DFT results

Crystal; Symmetry; Functional; Refractive index extrapolated to infinite wavelength; Electronic contribution to the dielectric constant; Refractive index at 589 nm; Long-wavelength Δn; 589 nm birefringence; Absorption threshold for vertical transitions at α = 1 μm⁻¹ [eV]
orthorhombic KCuPu2Te4; Cmcm, no. 63; r²SCAN+rVV10 shifted to the HSE06 gap; 2.89; 8.37; 2.96; 0.206; 0.160; 1.46